Q: What does DFT-r2SCAN give for Zn2PbTe4 (Fmm2, #42)?
A: The volume of the unit cell is 913.3 Å³ and the number of atoms in the cell is 28.

Task: estimate the DFT-r2SCAN result for HfW3O8 (P3m1, #156).
Answer: unit cell volume 138.5 Å³, number of atoms in the cell 12 and volume per atom 11.54 Å³

Task: estimate the DFT-PBE result for Ag3Pd3Sn2 (Pmm2, #25).
Answer: volume of the conventional unit cell 141.5 Å³, number of atoms in the cell 8 and volume per atom 17.69 Å³

Task: estimate the rigid-ion Morse (force field) result for Ba2GeO4 (I4/mmm, #139).
Answer: volume of the unit cell (Z = 2) 204.9 Å³ and volume per atom 14.63 Å³

Q: What does DFT-PBE give for CsK3Hg4Sb4 (P2/m, #10)?
A: The conventional cell volume (12 atoms) is 456.1 Å³.

Task: estimate the DFT-PBE result for K2OsCl4Br2 (Imm2, #44).
Answer: cell volume (Z = 2) 525.9 Å³ and volume per atom 29.22 Å³

Q: What does MACE-MPA-0 (machine-learned potential) give for Sc2Ti2Ni7Pd5 (I-42m)?
A: The cell volume (32 atoms) is 440.8 Å³ and the volume per atom is 13.77 Å³.

Q: What does DFT-PBEsol give for WB4 (Immm)?
A: The cell volume (10 atoms) is 84.52 Å³.

Task: estimate the DFT-r2SCAN result for BiAuO2 (C2/c, #15).
Answer: unit cell volume 343.5 Å³ and number of formula units Z 4

Task: estimate the PET-OMat-S (machine-learned potential) result for ScAu4Sn (P6/mmm, #191).
Answer: cell volume V 119.9 Å³ and number of atoms in the cell 6

Q: What does revTPSS give for Ti2ZrN3 (I4/mmm)?
A: The cell volume V (12 atoms) is 125.9 Å³.

Q: What does DFT-r2SCAN give for Mo4Cr5 (I4/mmm, #139)?
A: The cell volume (18 atoms) is 254.7 Å³.

Task: estimate the DFT-PBE result for D022 TaAl3 (I4/mmm, #139).
Answer: conventional cell volume 127.9 Å³ and number of atoms in the cell 8

Task: estimate the SCAN+rVV10 result for BaLi4Bi2 (R-3m, #166).
Answer: cell volume (hexagonal axes) 535.8 Å³ and number of atoms in the cell 21

Q: What does DFT-r2SCAN give for Ba3Tb2P4S16 (Pbcn)?
A: The cell volume (Z = 4) is 2542 Å³ and the volume per atom is 25.42 Å³.

Q: What does r2SCAN+rVV10 give for α-NaAlO2 (R-3m, #166)?
A: The volume of the unit cell (hexagonal axes, Z = 3) is 111.8 Å³ and the volume per atom is 9.320 Å³.

Q: What does SevenNet-l3i5 (machine-learned potential) give for perovskite GdScO3?
A: The volume of the unit cell is 256.0 Å³, the number of formula units Z is 4 and the volume per atom is 12.80 Å³.

Task: estimate the r2SCAN+rVV10 result for HfTiPtS6 (P3m1, #156).
Answer: volume of the unit cell (Z = 1) 182.4 Å³

Task: estimate the DFT-r2SCAN result for TaW7 (P4/mmm, #123).
Answer: cell volume V (8 atoms) 129.4 Å³ and volume per atom 16.17 Å³

Q: What does DFT-PBEsol give for Pb3SnSe4 (R-3m, #166)?
A: The conventional cell volume (hexagonal axes) is 668.8 Å³ and the number of formula units Z is 3.

Task: estimate the DFT-PBEsol result for EuPbSeTe (R3m, #160).
Answer: cell volume V (hexagonal axes, 12 atoms) 368.2 Å³

Q: What does r2SCAN-L give for MgPtAl5 (P4/mmm, #123)?
A: The cell volume (7 atoms) is 119.6 Å³ and the volume per atom is 17.08 Å³.

Q: What does DFT-r2SCAN give for ErPt3 (Pm-3m)?
A: The cell volume V is 67.20 Å³ and the number of formula units Z is 1.

Task: estimate the DFT-r2SCAN result for Mo3Rh4Ir (Cmm2, #35).
Answer: unit cell volume 231.2 Å³ and number of atoms in the cell 16

Q: What does DFT-PBEsol give for PdAgSn4 (P4/mmm, #123)?
A: The volume of the unit cell is 141.3 Å³ and the number of atoms in the cell is 6.

Q: What does r2SCAN+rVV10 give for Hg10TcSiSe4S8 (P1, #1)?
A: The unit cell volume (24 atoms) is 614.4 Å³ and the volume per atom is 25.60 Å³.

Q: What does MACE-MPA-0 (machine-learned potential) give for Y2LuAlO (P4/mmm, #123)?
A: The unit cell volume (Z = 1) is 105.4 Å³.

Q: What does r2SCAN+rVV10 give for Rb2VI2Br4 (Fmmm)?
A: The cell volume (36 atoms) is 1214 Å³.

Q: What does r2SCANh give for Li2ZnO2 (I-4)?
A: The volume of the unit cell (20 atoms) is 191.6 Å³ and the volume per atom is 9.580 Å³.

Q: What does rigid-ion Morse (force field) give for Mg2Co3O5 (Imm2, #44)?
A: The unit cell volume is 241.1 Å³ and the number of atoms in the cell is 20.

Q: What does rVV10 give for Li2Ga2S3Se (R3m, #160)?
A: The unit cell volume (hexagonal axes) is 495.6 Å³ and the number of atoms in the cell is 24.

Task: estimate the DFT-PBEsol result for TiHfSi2 (Pmc21, #26).
Answer: conventional cell volume 125.5 Å³, number of formula units Z 2 and volume per atom 15.68 Å³